TlBi (Pm3̄m, cubic) | SevenNet-0 (machine-learned potential) | unit cell volume 63.55 Å³ | number of formula units Z 1 | volume per atom 31.77 Å³
Mo4Cr2CN (P-3m1) | PET-OMat-S (machine-learned potential) | unit cell volume 102.2 Å³ | number of formula units Z 1 | volume per atom 12.78 Å³
rock-salt PbTe (Fm3̄m, cubic) | SG4 | cell volume (8 atoms) 264.8 Å³ | volume per atom 33.10 Å³
LiMnF₃ (P2₁3, cubic) | DFT-PBEsol (remark: not the ground state) | volume of the conventional unit cell (20 atoms) 226.3 Å³
Ni₇Hg (Fm3̄m, cubic) | MACE-MPA-0 (machine-learned potential) | volume of the conventional unit cell 387.5 Å³ | number of formula units Z 4
rock-salt SnSe | r2SCAN+SOC | unit cell volume (Z = 4) 216.7 Å³
Co₂Pt₃Ni₂ (I4mm, tetragonal) | DFT-PBEsol | volume of the conventional unit cell (Z = 2) 176.0 Å³
BeCd₅S₂Te₄ (P3m1, trigonal) | DFT-HSE06 | cell volume V 357.2 Å³ | number of formula units Z 1
LiBeSb (P63mc) | PET-OMAD-S (machine-learned potential) | unit cell volume (6 atoms) 98.91 Å³
Ba₈RhPt₂Au (P2/m, monoclinic) | DFT-r2SCAN | unit-cell volume (12 atoms) 530.3 Å³
NbW₄PtAl₂ (Pm, monoclinic) | HSEsol+SOC | conventional cell volume (8 atoms) 122.4 Å³
CsZn₂Al₂ (I4/mmm, tetragonal) | PBE+D3(BJ) | volume of the conventional unit cell (Z = 2) 242.2 Å³ | volume per atom 24.22 Å³
Pb3Cu3(PO4)4 (C2/c) | r2SCAN+rVV10 | cell volume 1382 Å³ | number of formula units Z 4
TiNiCo₂ (P4/mmm, tetragonal) | EAM (force field) | volume of the conventional unit cell (4 atoms) 49.98 Å³
AsS₂ (P1̄, triclinic) | r2SCAN+rVV10 | volume of the conventional unit cell 145.0 Å³ | number of atoms in the cell 6
Mg₂CrMoO₈ (Amm2, orthorhombic) | DFT-PBEsol | cell volume V (24 atoms) 301.9 Å³ | volume per atom 12.58 Å³
CoNi (R-3m) | MEAM (force field) | unit-cell volume (hexagonal axes) 65.99 Å³ | number of formula units Z 3
KCdCO3F (P-6m2) | r2SCAN+D4 | cell volume V (Z = 1) 97.18 Å³
BaHSCl (P6₃mc, hexagonal) | PET-OMat-S (machine-learned potential) | unit-cell volume 223.6 Å³ | number of atoms in the cell 8
Ge₂Si₃ (C2/m, monoclinic) | DFT-PBEsol | unit cell volume (20 atoms) 423.2 Å³
NiCuAl₂ (P3m1, trigonal) | DFT-PBEsol | unit-cell volume 52.28 Å³ | number of formula units Z 1 | volume per atom 13.07 Å³
Na₂BaTe₂ (P3̄m1, trigonal) | r2SCAN+rVV10 | unit cell volume 180.8 Å³ | number of atoms in the cell 5
TiPt₂S₂Se₄ (P3m1, trigonal) | DFT (LDA) | volume of the conventional unit cell (9 atoms) 172.3 Å³ | volume per atom 19.14 Å³
TiMoAl2 (Imm2) | DFT-HSE06 | cell volume (8 atoms) 123.3 Å³ | volume per atom 15.41 Å³
Rb₂SnZn₂Te₄ (C2/m, monoclinic) | r2SCAN+SOC | volume of the unit cell (18 atoms) 622.0 Å³
WReSe₄ (P6̄m2, hexagonal) | rev-vdW-DF2 | unit cell volume (Z = 1) 122.0 Å³
La₅AgS₈ (F4̄3m, cubic) | DFT (LDA) | cell volume V 1601 Å³ | number of atoms in the cell 56 | volume per atom 28.58 Å³
In (P63/mmc) | DFT-PBEsol | conventional cell volume (4 atoms) 102.3 Å³
SnGe2Si5 (Cm) | DFT (LDA) | volume of the conventional unit cell 344.7 Å³ | number of formula units Z 2
CaEuAu₂Bi₂ (P3m1, trigonal) | r2SCAN+rVV10 | conventional cell volume (6 atoms) 157.8 Å³
w-InN | PET-OMat-S (machine-learned potential) | volume of the unit cell 64.35 Å³ | number of formula units Z 2
SrF₂ (P6̄2m, hexagonal) | DFT-r2SCAN | cell volume V 130.9 Å³ | number of formula units Z 3 | volume per atom 14.54 Å³